First-principles data

| Compound | Symmetry | Theory | Remark | Direct absorption onset at α = 1 μm⁻¹ [eV] | Theoretical absorption onset relative to the band gap [eV] | Direct absorption onset at α = 10 μm⁻¹ [eV] | Linear absorption coefficient (direct transitions, 589 nm) [per μm] | Maximum theoretical PV efficiency for a 0.5-micrometer-thick absorber (direct absorption only) [%] |
|---|---|---|---|---|---|---|---|---|
| C6H6CuN2O4 | C2/c | r²SCAN+rVV10 shifted to the HSE06 gap | - | 4.15 | 0.01 | 4.21 | 0.00 | 0.0 |
| INaO6Sr2 | P21/c | r²SCAN shifted to the HSE06 gap | - | 5.19 | 0.46 | 5.77 | 0.00 | 0.0 |
| C26H26O8 | P-1 | r²SCAN+rVV10 shifted to the HSE06 gap | - | 3.92 | 0.02 | 4.43 | 0.00 | 0.1 |
| Cl6PbRbSc | P-31c | r²SCAN shifted to the HSE06 gap+SOC | - | 4.83 | 0.00 | 4.83 | 0.00 | 0.0 |
| Ag2HO9P3 | P-1 | r²SCAN shifted to the HSE06 gap | - | 4.65 | 0.71 | 6.72 | 0.00 | 0.0 |
| C2H8NO2P | P21/c | r²SCAN+rVV10 shifted to the HSE06 gap | - | 7.17 | 0.43 | 8.26 | 0.00 | 0.0 |
| C20H24N6NiO4 | P-1 | r²SCAN+rVV10 shifted to the HSE06 gap | - | 2.94 | 0.03 | 2.94 | 0.00 | 2.2 |
| Cs2NaRhBr6 | P-3m1 | r²SCAN+rVV10 shifted to the HSE06 gap | - | 3.17 | 0.22 | 3.85 | 0.00 | 3.0 |
| Li2NpO3 | Cmmm | r²SCAN shifted to the HSE06 gap | - | 3.15 | 0.06 | 3.19 | 0.00 | 3.1 |
| N3Na2Re | Cmc21 | r²SCAN shifted to the HSE06 gap | - | 2.88 | 0.19 | 3.72 | 0.00 | 5.6 |
| Fr2O4TaTl | Imm2 | r²SCAN+rVV10 shifted to the HSE06 gap | - | 5.05 | 0.40 | 5.07 | 0.00 | 0.0 |
| orthorhombic potassium niobate | - | r²SCAN shifted to the HSE06 gap | - | 4.40 | 0.98 | 4.59 | 0.00 | 0.0 |
| LaCu(SO4)2 | P-3m1 | r²SCAN shifted to the HSE06 gap | - | 4.02 | 0.03 | 4.69 | 0.00 | 0.0 |
| ClCrO4Pr | C2/m | r²SCAN shifted to the HSE06 gap | 4f levels left out | 3.33 | 0.56 | 3.66 | 0.00 | 2.2 |
| α-zinc pyrovanadate | - | r²SCAN shifted to the HSE06 gap | - | 4.16 | 0.12 | 4.32 | 0.00 | 0.0 |
| Cr8FeMn3O16 | Cm | r²SCAN+U shifted to the HSE06 gap | - | 2.95 | 0.08 | 4.33 | 0.00 | 4.8 |